DFT results

Compound & Space group & System & Theory & Result \\
\hline
tetragonal scheelite VBiO₄ & - & - & r2SCAN meta-GGA & specific heat at constant volume at 298 K 0.356 J g⁻¹ K⁻¹ \\
SnCdCs₂Cl₆ & Fm3̄m & - & r2SCAN+rVV10 & energy separation between the two highest valence bands 1.90 eV \\
Nb₇Mg₅La₃Ba₉O₃₆ & Pmm2 & - & HSE06 hybrid DFT & computed bandgap 3.96 eV \\
Ga2GeO5 & Cmcm & Ga on Ge's site & DD-RSH-CAM & trap level Et − Ev (2+/1+) 1.94 eV; trap depth Ec − Et (2+/1+) 4.17 eV; trap level Et − Ev (1+/1−) 2.34 eV; trap depth Ec − Et (1+/1−) 3.78 eV \\